Simulation summary

Task: estimate the DFT-r2SCAN result for Bi₇Ga₂O₁₁ in Aem2, No. 39 (wavelength: 555, thickness: 200).
Answer: redness a* 2, yellowness b* -6, chroma C* 6, share of sunlight that a flat surface absorbs 72 %, transmittance of daylight through a film 200 nm thick 6 % and width of the hyperbolic range of photon energy 0.65 eV